DFT results

Q: What does rev-vdW-DF2 give for GeSiTe3 (P-31m)?
A: The cell volume V (10 atoms) is 288.6 Å³.

Task: estimate the SevenNet-0 (machine-learned potential) result for ordered Hf0.5Ti0.5SiO4 (Immm).
Answer: cell volume V (24 atoms) 235.8 Å³ and volume per atom 9.825 Å³

Q: What does PET-MAD-S 1.6 (machine-learned potential) give for BiTiO3 (Pm-3m)?
A: The cell volume V is 60.34 Å³ and the number of atoms in the cell is 5.

Q: What does r2SCAN give for Rb2SiBrI5 (I4mm)?
A: The cell volume V is 717.9 Å³, the number of atoms in the cell is 18 and the volume per atom is 39.88 Å³.

Task: estimate the PBEsol result for Na4BN2Cl (P4/mmm) (remark: doubtful).
Answer: cell volume V 207.1 Å³ and number of formula units Z 1

Q: What does r2SCAN give for FeIn4Si5 (P3m1)?
A: The cell volume V is 1675 Å³ and the number of formula units Z is 8.

Q: What does PBE+D3(BJ) give for CdI2-type MgCl2?
A: The cell volume V (3 atoms) is 66.21 Å³ and the volume per atom is 22.07 Å³.

Task: estimate the LDA result for SiSn (P3m1).
Answer: cell volume V (10 atoms) 267.2 Å³